Calculations on Sn4Pt2Pd (C2/m, monoclinic) with r2SCAN yield a per-atom electron population of the occupied Pd(4d) states of 9.3, a mean energy of the filled palladium 4d states measured from the Fermi level of -3.60 eV, a per-atom electron population of the occupied Pt(5d) states of 9.0, a mean energy of the filled platinum 5d states measured from the Fermi level of -3.69 eV, a per-atom electron population of the occupied Sn(5s) states of 1.5 and a mean energy of the filled tin 5s states measured from the Fermi level of -7.34 eV.
With r2SCAN, we obtain for AgGeF5 (C2/c, monoclinic) a band-gap shift per unit pressure of -41.7 meV/GPa, a theoretical band gap volume deformation potential of 1.39 eV, a theoretical slope of the minimum direct gap vs. ln(V/V0) of 0.68 eV and a bulk modulus B of 33.2 GPa.
With r2SCAN, we obtain for AlLaBaO4 (P2_12_12_1, orthorhombic) (at 300 kelvin) an ω at 50% κph accumulation of 51 cm-1 and an ω at 90% κph accumulation of 193 cm-1.
With r2SCAN, we obtain for IrNbSr (P4/nmm, tetragonal) a N_4d(EF) of Sr in states/(eV·Sr atom) of 0.52, a N_4d(EF) of Nb in states/(eV·Nb atom) of 0.89 and a N_5d(EF) of Ir in states/(eV·Ir atom) of 0.26.